First-principles data

hexagonal nickel antimonide (10-10)/orthorhombic antimony trisulfide (101) by r²SCAN+rVV10 -> shortest interfacial contact distance 2.18 Å, interface dipole barrier -0.11 eV
beta-MgPd3 by DFT-r2SCAN -> highest phonon frequency ω_max 258 cm^-1, ⟨ω_ph⟩ 157 cm^-1, Debye characteristic temperature from the first moment of the phonon spectrum 301 K, maximum phonon gap 21 cm^-1, vibrational energy at 0 K 29.1 meV per atom, c_v at 298 K 0.275 kJ/(kg K)
AgCdAlTe3 (space group Cm), hydrogen interstitial defect (H_i), at the chemical potential limit most favorable to the defect by r²SCAN+rVV10 with HSE06 band edges -> defect formation energy of the +1 charge state for E_F at the valence band edge 1.21 eV, defect formation energy of the -1 charge state for E_F at the valence band edge 2.06 eV
K2HgSnSe4 (space group I-42m), bismuth replacing mercury (Bi_Hg), substitution level 1/4 by DFT-r2SCAN -> substitution energy 0.98 eV
HfSiO4 (space group I41/amd), +1.5% [001] uniaxial strain, lateral dimensions fixed by SCAN+rVV10 -> computed electronic band gap 5.93 eV [lab value: unstrained HfSiO4 (amorphous): band gap = 6.0 eV]
V12Ga3Sn (space group Pmmm) by DFT-r2SCAN -> zz component of the Sn electric-field-gradient tensor in its principal axis system 1.93 ×10²¹ V/m², EFG asymmetry parameter η at the Sn site 0.73
C12H14Cl2N2Zn (space group C2/c) by r²SCAN+rVV10 -> zz component of the N electric-field-gradient tensor in its principal axis system -5.10 ×10²¹ V/m², EFG asymmetry parameter η at the N site 0.51, absolute value of eQV_zz/h at the nitrogen nucleus 2.52 MHz, highest NQR transition frequency for N 2.21 MHz, zz component of the Zn electric-field-gradient tensor in its principal axis system -2.07 ×10²¹ V/m², EFG asymmetry parameter η at the Zn site 0.68
BaAg2ZrS4 (space group I222), electrons by r²SCAN + spin-orbit coupling (remark: The undoped crystal's own electrons and holes change the coefficient by 10 μV/K or more up to 10¹⁸ per cm³ at 900 K, and the second set's often at heavier doping and lower temperature too. Those values hang on the gap, and on giving electrons and holes the same relaxation time. r2SCAN usually makes a gap too narrow. HSE06 gives these bands a gap of 1.59 eV) -> Seebeck coefficient S at T = 600 K and doping concentration 1e+18 cm⁻³ -629 μV/K, Seebeck coefficient S at T = 600 K and doping concentration 1e+19 cm⁻³ -432 μV/K, Seebeck coefficient S at T = 600 K and doping concentration 1e+20 cm⁻³ -242 μV/K, Seebeck coefficient S at T = 600 K and doping concentration 1e+21 cm⁻³ -102 μV/K
ordered Ba0.25Sr0.25Ca0.5 (space group Cmcm) by DFT-r2SCAN -> ρλ along the worst axis 154 ×10⁻¹⁶ Ω m²
Bi2MnTe4 (space group R-3m), for T = 300 K by r²SCAN+rVV10 -> lattice contribution to the thermal conductivity 1.4 W m⁻¹ K⁻¹, isotope-pure lattice thermal conductivity (LTC) 1.4 W m⁻¹ K⁻¹, phonon thermal conductivity κ_ph in grains of size 100 nm 1.1 W m⁻¹ K⁻¹, phonon thermal diffusivity D_ph 1.1 mm²/s, C_V 1.27 MJ/(m³ K), anharmonic linewidth/frequency (heat-capacity-weighted, %) 2.9
Np2C3 (space group I-43d), Np 4f XPS peak, reference: NpN without moments, in space group 225 by DFT-r2SCAN -> ΔBE -1.35 eV, initial-state BE shift -1.74 eV, screening contribution to the core-level shift 0.39 eV
ZnBeS2 (space group Cm) by DFT-r2SCAN -> m*_h,b 0.51 m_e, m_h* (14° from a) 1.4 m_e, m* of holes at 14° from the normal to (001) 1.8 m_e
SrCaNCl (space group P-3m1) by PBE0 -> computed electronic band gap 3.90 eV
hexagonal BN (space group P63/mmc), diffusion of the O_N-V_N complex, charge state +2 by DFT-r2SCAN (remark: The guest and the vacancy have formal charges of one sign, so they may repel, and be kept together only by the definition; only the highest hops were relaxed with spin polarisation) -> highest saddle-point energy for solute jumps 5.78 eV
YRh2B (space group P6222) by DFT-r2SCAN -> average interband ε₂ between 800 and 2500 nm 36
BiFe2InO6 (space group R3) by r²SCAN+U -> zz component of the Bi electric-field-gradient tensor in its principal axis system 3.92 ×10²¹ V/m², EFG asymmetry parameter η at the Bi site 0.00, absolute value of eQV_zz/h at the bismuth nucleus 40.0 MHz, highest NQR transition frequency for Bi 6.67 MHz, zz component of the In electric-field-gradient tensor in its principal axis system 5.45 ×10²¹ V/m², EFG asymmetry parameter η at the In site 0.00
La3AgO6 (space group P2/m), n-type carriers by r²SCAN + spin-orbit coupling -> Seebeck coefficient S at T = 300 K and doping concentration 1e+18 cm⁻³ -615 μV/K, Seebeck coefficient S at T = 300 K and doping concentration 1e+19 cm⁻³ -418 μV/K, Seebeck coefficient S at T = 300 K and doping concentration 1e+20 cm⁻³ -224 μV/K, Seebeck coefficient S at T = 300 K and doping concentration 1e+21 cm⁻³ -57 μV/K
B8 BaO(11-20) surface, 11.2-Å-thick slab by HSEsol -> CBM depth below vacuum 0.60 eV [lab value: BaO (Fm-3m): surface electron affinity = 0.6 eV (approximate, oxide cathode, photoemission and absorption thresholds)]
CsYP2O7 (space group P21/c) by DFT-r2SCAN -> convex hull distance ΔE_hull 0.0 meV per atom, cohesive energy (E_coh) 5.78 eV per atom, volumetric mass density 3.54 g cm⁻³
MgSO4·H2O (space group C2/c), electrons by r²SCAN + spin-orbit coupling -> maximum S²σ/τ at 300 K 3.0 ×10¹⁰ W/(m K² s), maximum S²σ/τ at 600 K 8.3 ×10¹⁰ W/(m K² s), maximum S²σ/τ at 900 K 15 ×10¹⁰ W/(m K² s)
Ca2CuO3 (space group Immm) by GW (G₀W₀@r²SCAN) -> renormalisation factor Z at the valence-band maximum 0.69, quasiparticle residue at the bottom of the conduction band 0.66
Zn2SiO4(100) surface (space group I-42m), 11.8-Å-thick slab by DFT-HSE06 -> computed lowest direct band-gap energy E_dir 4.356 eV [lab value: bulk Zn2SiO4 (willemite, R-3): band gap = 5.4 eV]
NaCuRe2O8 (space group C2/m) by DFT-r2SCAN -> conduction-band effective mass 4.20 m_e
NdRuSi3 (space group I4mm) by DFT-r2SCAN -> Im ε_inter at ħω = 0.5 eV 12, Im ε_inter at ħω = 0.75 eV 18, Im ε_inter at ħω = 1 eV 38, Im ε_inter at ħω = 1.25 eV 28, Im ε_inter at ħω = 1.5 eV 33, Im ε_inter at ħω = 2 eV 24
FeCo6 (space group I4/mmm) by DFT-r2SCAN -> mean Bader atomic volume of iron 10.7 Å³, mean Bader atomic volume of cobalt 11.2 Å³
cubic barium oxide (100)/trigonal CuScS2(11-20) by r²SCAN+rVV10 -> work per unit area to separate the interface into two free surfaces 1.13 J/m^2, shortest interfacial contact distance 1.90 Å, interface dipole barrier -2.65 eV
CuPN2 (space group I-42d), neutral phosphorus vacancy (V_P), phosphorus chemical potential at its upper limit by DFT-r2SCAN -> unrelaxed defect formation energy 8.80 eV, net moment change 5 μB
Ag6RuCl12 (space group R-3) by r²SCAN+rVV10 -> mean Bader atomic volume of silver 18.7 Å³, mean Bader atomic volume of ruthenium 12.4 Å³, mean Bader atomic volume of chlorine 25.3 Å³
Ti2Pt2GeSi (space group R3m), -1.5% [0001] uniaxial strain by PBEsol on HSE06 bands + spin-orbit coupling -> one-third of the trace of the electron mobility tensor at 300 K 103.4 cm2/V·s, μ_e along the stress axis at 300 K 102.1 cm2/V·s, μ_n (⊥ stress, avg., 300 K) 104.1 cm2/V·s, μ_h (300 K, directional average) 106.8 cm2/V·s, 300 K mobility of holes in the loading direction 185.6 cm2/V·s, mean hole mobility transverse to the applied stress at 300 K 67.45 cm2/V·s
W3Mn (space group Pm-3n) by DFT-r2SCAN -> zz component of the W electric-field-gradient tensor in its principal axis system 11.1 ×10²¹ V/m², EFG asymmetry parameter η at the W site 0.01, zz component of the Mn electric-field-gradient tensor in its principal axis system 0.00 ×10²¹ V/m²
K5AuAs2 (space group P63/mmc), holes by HSE06 + spin-orbit coupling -> Seebeck coefficient S at T = 600 K and doping concentration 1e+18 cm⁻³ 784 μV/K, Seebeck coefficient S at T = 600 K and doping concentration 1e+19 cm⁻³ 587 μV/K, Seebeck coefficient S at T = 600 K and doping concentration 1e+20 cm⁻³ 389 μV/K, Seebeck coefficient S at T = 600 K and doping concentration 1e+21 cm⁻³ 187 μV/K
alpha-ZnP2, zinc vacancy (V_Zn) by r²SCAN with HSE06 band edges (remark: further charges may be stable) -> double acceptor level (-1/-2) above E_v 1.04 eV, double acceptor level (-1/-2) below E_c 1.11 eV